Simulation summary

Q: What does a dielectric-dependent hybrid + SOC give for PbTiO₃/Sr₀.₅Pb₀.₅Hf₀.₂₅Ti₀.₇₅O₃, pseudomorphic on SrTiO₃(001)?
A: The VBO (PbTiO₃ − Sr₀.₅Pb₀.₅Hf₀.₂₅Ti₀.₇₅O₃) is 0.102 eV, the calculated energy gap of PbTiO₃ is 2.410 eV and the calculated energy gap of Sr₀.₅Pb₀.₅Hf₀.₂₅Ti₀.₇₅O₃ is 2.606 eV.

Task: estimate the a dielectric-dependent hybrid + SOC result for Ca0.5Sr0.5HfO3/LaIn0.5Sc0.5O3, pseudomorphic on Ca0.5Sr0.5HfO3(001).
Answer: VBO (Ca0.5Sr0.5HfO3 − LaIn0.5Sc0.5O3) -0.578 eV, calculated energy gap of Ca0.5Sr0.5HfO3 6.492 eV and calculated energy gap of LaIn0.5Sc0.5O3 6.474 eV

Q: What does HSE06 + SOC give for Ga₀.₁₂₅Al₀.₈₇₅N/Ga₀.₂₅Al₀.₇₅N, pseudomorphic on AlN(101̄0) (remark: this method failed a lab check: barrier for holes)?
A: The VBO (Ga0.125Al0.875N − Ga0.25Al0.75N) is -0.122 eV.

Task: estimate the a dielectric-dependent hybrid + SOC result for β-Al0.5In0.25Ga1.25O3/β-Al0.75Ga1.25O3 on β-Ga2O3(010) (remark: this method failed a lab check: barrier for holes).
Answer: VBO (β-Al₀.₅In₀.₂₅Ga₁.₂₅O₃ − β-Al₀.₇₅Ga₁.₂₅O₃) 0.067 eV